formula & symmetry & system & method & result & lab value \\
\hline
beta-GaN & - & - & GGA-PBEsol & Tr(κ$_{L}$)/3 at 300 K 206.7 W/(m·K); isotropic average of the lattice thermal conductivity tensor at 300 K in the absence of isotopic disorder 289.7 W/(m·K) & GaN (P63mc): thermal conductivity 2 W/(cm K), or 200 W/(m K) (approximate) \\
Ga2AlP2As & I-4m2 & at 3 GPa & PET-OMat-S (machine-learned potential) & Tr(κ$_{L}$)/3 at 300 K 27.75 W/(m·K); phonon thermal conductivity perpendicular to the c-axis at 300 K 30.63 W/(m·K); isotropic average of the lattice thermal conductivity tensor at 300 K in the absence of isotopic disorder 28.18 W/(m·K) & - \\
InAl$_{2}$Sb$_{3}$ & Imm2, no. 44 & - & PET-OMat-S (machine-learned potential) & Tr(κ$_{L}$)/3 at 300 K 14.41 W/(m·K); isotropic average of the lattice thermal conductivity tensor at 300 K in the absence of isotopic disorder 14.54 W/(m·K) & - \\
BeS & P4$_{2}$/mnm, no. 136 & ε$_{biax}$ = +4.5% in the (001) plane & PET-MAD-S 1.6 (machine-learned potential) & Tr(κ$_{L}$)/3 at 300 K 46.77 W/(m·K); phonon thermal conductivity perpendicular to the c-axis at 300 K 35.87 W/(m·K); c-axis phonon thermal conductivity κ$_{ph}$ at T = 300 K 68.58 W/(m·K); isotropic average of the lattice thermal conductivity tensor at 300 K in the absence of isotopic disorder 48.36 W/(m·K) & - \\